r²SCAN+rVV10 gives S2Te4Zr3 (space group No. 156) a unit cell volume (9 atoms) of 254.2 Å³ and a volume per atom of 28.25 Å³.
DFT (PBEsol) predicts that wurtzite AsIn has a unit cell volume of 112.8 Å³, a number of formula units Z of 2 and a volume per atom of 28.19 Å³.
r²SCAN+U gives CoMoO5P (space group No. 62) a unit cell volume of 377.9 Å³ and a number of atoms in the cell of 32.
DFT (PBEsol) gives AgGe2Li3O6 (space group No. 4) a unit cell volume of 285.7 Å³ and a number of formula units Z of 2.
PET-MAD-S 1.6 (machine-learned potential) gives Au2BaCaSi2 (space group No. 25) a unit cell volume of 148.8 Å³ and a number of atoms in the cell of 6.
DFT (PBE) predicts that cubic perovskite O3SrTi has a unit cell volume of 60.95 Å³, a number of formula units Z of 1 and a volume per atom of 12.19 Å³.
r2SCAN meta-GGA predicts that O2SrTl2 (space group No. 164) has a unit cell volume (5 atoms) of 106.6 Å³.
PET-OMat-S (machine-learned potential) gives WMo2 (space group I4/mmm) a unit cell volume of 95.48 Å³ and a number of atoms in the cell of 6.
r2SCAN meta-GGA predicts that Ag5HCl4 (space group I4/mmm) has a unit cell volume (20 atoms) of 389.6 Å³ and a volume per atom of 19.48 Å³.
PET-OMAD-S (machine-learned potential) predicts that AlN4Sc3 (space group No. 166) has a unit cell volume (hexagonal axes) of 250.1 Å³, a number of formula units Z of 3 and a volume per atom of 10.42 Å³.
r²SCAN+rVV10 predicts that K4MgCl6 (space group R-3c) has a unit cell volume (hexagonal axes) of 1787 Å³ and a number of atoms in the cell of 66.
DFT (PBEsol) gives CoMgO2 (space group No. 156) a unit cell volume (12 atoms) of 138.1 Å³.
vdW-DF2 predicts that Hf2ZrNi4Si4 (space group Immm) has a unit cell volume (Z = 2) of 330.0 Å³.
DFT (PBEsol) predicts that ilmenite-type O3TiZn (space group No. 148) has a unit cell volume (hexagonal axes, Z = 6) of 307.9 Å³ and a volume per atom of 10.26 Å³.
r²SCAN+D3(BJ) predicts that CaS2 (space group No. 63) has a unit cell volume (Z = 4) of 287.3 Å³.
r2SCAN meta-GGA predicts that YPt3B (space group P21/m) has a unit cell volume of 157.6 Å³, a number of atoms in the cell of 10 and a volume per atom of 15.76 Å³.